hybrid DFT (HSE06) run on Dy3CuGeSe7 (space group P63), Se vacancy, site 6c at 0.09 0.57 0.75 (remark: further charges may be stable; 4f levels left out) finished: transition level above valence band (+2/0) = 0.64 eV, transition level below conduction band (+2/0) = 1.39 eV
hybrid DFT (HSE06) run on lanthanum hafnium oxide pyrochlore, substitutional Cl on the O site (Cl_O), site 48f at 0.42 0.12 0.12 finished: transition level above valence band (+1/-1) = 4.83 eV, transition level below conduction band (+1/-1) = 1.16 eV
r2SCAN+rVV10 with HSE06 band edges run on LiCaYBr₆ (space group P-31c, No. 163), substitutional Mg on the Li site (Mg_Li) (remark: further charges may be stable) finished: transition level above valence band (+1/0) = 4.31 eV, transition level below conduction band (+1/0) = 0.91 eV
hybrid DFT (HSE06) run on alpha-quartz silicon dioxide (space group P3₂21, No. 154), N-B pair (N_O–B_Si) finished: transition level above valence band (+1/0) = 2.44 eV, transition level below conduction band (+1/0) = 5.35 eV, transition level above valence band (0/-1) = 3.40 eV, transition level below conduction band (0/-1) = 4.38 eV, transition level above valence band (-1/-2) = 5.74 eV, transition level below conduction band (-1/-2) = 2.05 eV
r2SCAN+rVV10 with HSE06 band edges run on ordered CdSe₀.₂S₀.₈ (space group R3m, No. 160), substitutional Fe on the Cd site (Fe_Cd), site 3a at 0 0 0 finished: transition level above valence band (+1/0) = 0.91 eV, transition level below conduction band (+1/0) = 0.81 eV
r2SCAN+rVV10 with HSE06 band edges run on Zn4Te3Se (space group P-43m), Zn vacancy finished: transition level above valence band (-1/-2) = 0.66 eV, transition level below conduction band (-1/-2) = 1.43 eV
PBE0 run on monoclinic zirconium dioxide, vacancy-Ti pair (V_Zr–Ti_Zr) (remark: the host may rearrange around Ti_Zr–v_Zr(0); the host may rearrange around Ti_Zr–v_Zr(-2); Ti_Zr–v_Zr can rearrange into a lower defect) finished: transition level above valence band (0/-2) = 2.31 eV
hybrid DFT (HSE06) run on Mg2Al2S5 (space group P-3m1), interstitial H finished: transition level above valence band (+1/-1) = 1.38 eV, transition level below conduction band (+1/-1) = 1.55 eV
DD-RSH-CAM run on CH10AlFN2O6P2 (space group Cmcm), C vacancy finished: transition level above valence band (+2/0) = 3.47 eV, transition level below conduction band (+2/0) = 6.64 eV, transition level above valence band (0/-2) = 8.09 eV, transition level below conduction band (0/-2) = 2.02 eV
DFT (r2SCAN) run on GaN (gallium(III) nitride), Fe-Cd pair (Fe_Ga–Cd_Ga) finished: transition level above valence band (+1/0) = 0.04 eV, transition level above valence band (0/-1) = 0.69 eV
hybrid DFT (HSE06) run on amorphous Si4O5N2, H on N's site, mean over sites (remark: this method failed its lab check in oxides; a learned potential made the glass; HSE06 spreads holes too much in silica; the carrier often lies away from the defect) finished: transition level above valence band (0/-1) = 4.37 eV, transition level below conduction band (0/-1) = 1.09 eV
r2SCAN+rVV10 with HSE06 band edges run on kermesite (antimony oxysulfide) (space group P-1, No. 2), substitutional N on the S site (N_S), site 2i at 0.49 0.31 0.2 (remark: further charges may be stable) finished: transition level above valence band (0/-1) = 0.21 eV, transition level below conduction band (0/-1) = 1.74 eV
r2SCAN with HSE06 band edges run on SrSi₇P₁₀ (space group P1, No. 1), P vacancy (V_P), site 1a at 0.55 0.16 0.91 finished: transition level above valence band (+1/0) = 0.84 eV, transition level below conduction band (+1/0) = 0.52 eV, transition level above valence band (0/-1) = 1.16 eV, transition level below conduction band (0/-1) = 0.20 eV
hybrid DFT (HSE06) run on Cd₂ZnSe₂S (space group Cmc2₁, No. 36), substitutional Li on the Cd site (Li_Cd) (remark: further charges may be stable) finished: transition level above valence band (0/-1) = 0.09 eV, transition level below conduction band (0/-1) = 1.93 eV
r2SCAN with HSE06 band edges run on Nb₂Pd₃Se₈ (space group Pbam, No. 55), substitutional Cr on the Nb site (Cr_Nb) finished: transition level above valence band (0/-1) = 0.85 eV, transition level below conduction band (0/-1) = 0.15 eV
hybrid DFT (HSE06) run on RbMoO3(IO3) (space group Pna21), C on O's site, site 4a at 0.06 0.52 0.97 finished: transition level above valence band (+4/+3) = 2.19 eV, transition level below conduction band (+4/+3) = 1.57 eV, transition level above valence band (+3/+2) = 2.72 eV, transition level below conduction band (+3/+2) = 1.04 eV, transition level above valence band (+2/0) = 2.94 eV, transition level below conduction band (+2/0) = 0.82 eV
DFT (r2SCAN) run on a-Al₂MgO₄, interstitial H atom (Hᵢ), mean over sites (remark: the same calculation in HSE06 failed its lab check; a learned potential made the glass) finished: transition level above valence band (+1/0) = 4.20 eV, transition level above valence band (0/-1) = 1.56 eV, transition level above valence band (+1/-1) = 2.88 eV
hybrid DFT (HSE06) run on SrY2O4 (space group Pnma), N on O's site, site 4c at 0.29 0.25 0.82 (remark: further charges may be stable) finished: transition level above valence band (+3/+2) = 1.29 eV, transition level below conduction band (+3/+2) = 4.05 eV, transition level above valence band (+2/0) = 1.31 eV, transition level below conduction band (+2/0) = 4.03 eV, transition level above valence band (0/-1) = 2.12 eV, transition level below conduction band (0/-1) = 3.22 eV
DFT (r2SCAN) run on o-hafnia (space group Pca2₁, No. 29), substitutional Ta on the Hf site (Ta_Hf) finished: transition level above valence band (+1/0) = 3.96 eV, transition level above valence band (0/-1) = 4.31 eV
r2SCAN with HSE06 band edges run on Dy₂OS₂ (space group Pnma, No. 62), S self-interstitial (Sᵢ) (remark: 4f levels left out) finished: transition level above valence band (+2/0) = 0.39 eV, transition level below conduction band (+2/0) = 2.74 eV, transition level above valence band (0/-2) = 2.36 eV, transition level below conduction band (0/-2) = 0.77 eV
r2SCAN with HSE06 band edges run on AgTaO₃ (silver tantalate) (space group R-3c, No. 167), substitutional vanadium on the Ta site (remark: further charges may be stable) finished: transition level above valence band (0/-1) = 1.94 eV, transition level below conduction band (0/-1) = 1.43 eV, transition level above valence band (-1/-2) = 2.23 eV, transition level below conduction band (-1/-2) = 1.15 eV, transition level above valence band (-2/-3) = 3.00 eV
DD-RSH-CAM run on Si2(CN2)N2 (space group Aea2), As on Si's site finished: transition level above valence band (+1/-1) = 3.76 eV, transition level below conduction band (+1/-1) = 3.70 eV
DD-RSH-CAM run on C3H4BN2Cl3 (space group P-1), H vacancy, site 2i at 0.45 0.73 0.86 (remark: further charges may be stable) finished: transition level above valence band (+1/0) = 3.08 eV, transition level below conduction band (+1/0) = 4.55 eV, transition level above valence band (0/-1) = 3.63 eV, transition level below conduction band (0/-1) = 4.00 eV
hybrid DFT (HSE06) run on ZnTi(BO₃)₂ (space group P2₁/c, No. 14), substitutional N on the O site (N_O), site 4e at 0.48 0.54 0.76 finished: transition level above valence band (+1/0) = 1.15 eV, transition level below conduction band (+1/0) = 3.24 eV, transition level above valence band (0/-1) = 1.96 eV, transition level below conduction band (0/-1) = 2.43 eV
hybrid DFT (HSE06) run on Ruddlesden–Popper Sr3Ti2O7 (space group I4/mmm), interstitial Ti (remark: further charges may be stable) finished: transition level above valence band (+1/0) = 3.46 eV, transition level below conduction band (+1/0) = 0.00 eV
r2SCAN+rVV10 with HSE06 band edges run on chalcopyrite MgSnAs2 (space group I-42d), As on Sn's site finished: transition level above valence band (+1/0) = 0.87 eV, transition level below conduction band (+1/0) = 0.43 eV, transition level above valence band (0/-1) = 1.29 eV, transition level below conduction band (0/-1) = 0.01 eV
hybrid DFT (HSE06) run on Cu₂CdSnTe₃S (space group Cm, No. 8), substitutional In on the Cd site (In_Cd) finished: transition level above valence band (+1/0) = 0.71 eV, transition level below conduction band (+1/0) = 0.02 eV
r2SCAN with HSE06 band edges run on Ca₂Al₂Sn₂O₉ (space group Pbcn, No. 60), substitutional Cr on the Sn site (Cr_Sn) finished: transition level above valence band (+2/+1) = 0.99 eV, transition level below conduction band (+2/+1) = 3.84 eV, transition level above valence band (+1/0) = 1.79 eV, transition level below conduction band (+1/0) = 3.04 eV, transition level above valence band (0/-1) = 2.92 eV, transition level below conduction band (0/-1) = 1.91 eV
DD-RSH-CAM run on sinoite (disilicon dinitride oxide), substitutional Nb on the Si site (Nb_Si) finished: transition level above valence band (+1/0) = 3.85 eV, transition level below conduction band (+1/0) = 4.29 eV, transition level above valence band (0/-1) = 5.48 eV, transition level below conduction band (0/-1) = 2.65 eV, transition level above valence band (-1/-2) = 7.28 eV, transition level below conduction band (-1/-2) = 0.85 eV
hybrid DFT (HSE06) run on Ba2Sn (space group Pnma), interstitial H (remark: further charges may be stable) finished: transition level above valence band (+1/-1) = 0.01 eV, transition level below conduction band (+1/-1) = 0.35 eV
DD-RSH-CAM run on Ba3Ir(CN)3 (space group P63/m), C vacancy finished: transition level above valence band (-1/-2) = 1.16 eV, transition level below conduction band (-1/-2) = 0.33 eV
r2SCAN with HSE06 band edges run on ZnSiAsP (space group I2₁2₁2₁, No. 24), substitutional O on the As site (O_As) finished: transition level above valence band (+1/-1) = 1.10 eV, transition level below conduction band (+1/-1) = 0.72 eV